First-principles data

Calculations on InAl2As2Sb (I-4m2) with PBEsol yield a unit cell volume (Z = 2) of 320.3 Å³. Calculations on ThTeSe2 (P21/m) with vdW-DF-cx yield a unit cell volume of 238.7 Å³ and a number of atoms in the cell of 8. With HSE06, we obtain for Hf2Zr4Ga3N3 (P1, no. 1) a unit cell volume (12 atoms) of 190.2 Å³ and a volume per atom of 15.85 Å³. With rSCAN, we obtain for Sc6Al2O (Fm-3m, no. 225) a unit cell volume (Z = 4) of 687.5 Å³ and a volume per atom of 19.10 Å³. With r²SCAN+rVV10, we obtain for CsTlNbCl6 (C2/c, no. 15) a unit cell volume of 1176 Å³ and a number of formula units Z of 4. Calculations on CoZn2Si (P1, no. 1) with r2SCAN yield a unit cell volume (80 atoms) of 989.6 Å³ and a volume per atom of 12.37 Å³. With PET-OMat-S (machine-learned potential), we obtain for MgBe2P2 (P-3m1, no. 164) a unit cell volume of 71.73 Å³, a number of atoms in the cell of 5 and a volume per atom of 14.35 Å³. Calculations on Ca5Ag4Mg5F24 (P21/c, no. 14) with r²SCAN+rVV10 yield a unit cell volume of 933.3 Å³, a number of atoms in the cell of 76 and a volume per atom of 12.28 Å³. Calculations on Au2Ag3 (P2/m, no. 10) with SevenNet-l3i5 (machine-learned potential) yield a unit cell volume (10 atoms) of 180.9 Å³. With r²SCAN+rVV10, we obtain for Li2HfTeO6 (R3) a unit cell volume (hexagonal axes) of 314.7 Å³ and a number of atoms in the cell of 30. Calculations on BiAgSe2 (P-421m, no. 113) with PBEsol yield a unit cell volume of 207.5 Å³ and a number of formula units Z of 2. Calculations on Ga3B3As4Sb2 (P3m1, no. 156) with PET-OMAD-S (machine-learned potential) yield a unit cell volume of 233.4 Å³ and a number of atoms in the cell of 12. With r²SCAN+D3(BJ)-ATM, we obtain for K2RbIrH6 (Fm-3m, no. 225) a unit cell volume (Z = 4) of 600.5 Å³. Calculations on RbAsCl3F (P1, no. 1) with SevenNet-l3i5 (machine-learned potential) (remark: doubtful: it relaxed to a cell whose proportions differ from the given one's by over 8%) yield a unit cell volume (Z = 1) of 188.9 Å³. With PBEsol, we obtain for ordered Zr2Zn0.5Cd0.5C (P-6m2, no. 187) a unit cell volume of 137.8 Å³ and a number of atoms in the cell of 8. Calculations on Li4AgSbS4 (P21/m, no. 11) with r2SCAN yield a unit cell volume of 384.8 Å³ and a number of formula units Z of 2. Calculations on Fe4Pt2Pd3 (C2/m, no. 12) with r2SCAN yield a unit cell volume of 251.2 Å³ and a number of atoms in the cell of 18. Calculations on zincblende zinc(II) sulfide with vdW-DF3-opt1 yield a unit cell volume of 154.2 Å³, a number of formula units Z of 4 and a volume per atom of 19.28 Å³. With PBEsol, we obtain for Ac2NOCl (I-4m2, no. 119) a unit cell volume of 231.6 Å³ and a number of atoms in the cell of 10. With r²SCAN+rVV10, we obtain for BiTa3O9 (Pnma, no. 62) a unit cell volume (52 atoms) of 625.0 Å³. Calculations on ordered MgSe0.5Te0.5 (I-42d, no. 122) with PBEsol+D3 yield a unit cell volume of 470.0 Å³ and a number of atoms in the cell of 16. Calculations on Ti4Fe8Sn3Sb (Pm-3m) with r2SCAN yield a unit cell volume of 228.8 Å³, a number of atoms in the cell of 16 and a volume per atom of 14.30 Å³. Calculations on Cs2PdSe8 (I41/acd, no. 142) with r²SCANh yield a unit cell volume (88 atoms) of 3036 Å³ and a volume per atom of 34.50 Å³. Calculations on Ba6Au2Al (Fmmm) with PBEsol yield a unit cell volume (36 atoms) of 1437 Å³. With r²SCAN+U, we obtain for Al3CrO6 (R32, no. 155) a unit cell volume (hexagonal axes) of 1056 Å³ and a number of formula units Z of 12. Calculations on Sr2CuCoSi2 (P-4m2, no. 115) with PBEsol yield a unit cell volume (Z = 1) of 134.9 Å³. With LAK, we obtain for TlMgBiBr6 (P312, no. 149) a unit cell volume (Z = 1) of 325.9 Å³. Calculations on Sc4Po3Te (Pm-3m) with mBEEF yield a unit cell volume (Z = 1) of 217.4 Å³. Calculations on CdHgSe2 (R3m) with Stillinger-Weber (force field) yield a unit cell volume (hexagonal axes) of 335.0 Å³ and a number of formula units Z of 3. With GAM, we obtain for ordered LuCuSTe0.5Se0.5 (Cm, no. 8) a unit cell volume of 391.6 Å³ and a number of atoms in the cell of 16. With r2SCAN, we obtain for TaAs (tantalum monoarsenide) (P63/mmc, no. 194) a unit cell volume of 86.16 Å³ and a number of atoms in the cell of 4. Calculations on Sc5Ag4Al (P4/mmm, no. 123) with PBEsol yield a unit cell volume of 192.8 Å³ and a number of formula units Z of 1.